Calculated properties

Compound	Functional	Result	lab value
Fm3̄m Co (111)/P6₃/mmc Ti₂AlN (0001) interface	r2SCAN+rVV10	work of separation 5.24 J/m²; shortest distance across 2.38 Å; contact potential 0.0892 eV	-
beta-boron trioxide	HSE06+BSE	binding energy of the lowest direct exciton 1.262 eV; energy of the lowest bright exciton 9.841 eV; refractive index at 589 nm with excitons 1.685	B2O3 (amorphous): refractive index 1.458 (glass, water possibly not fully removed)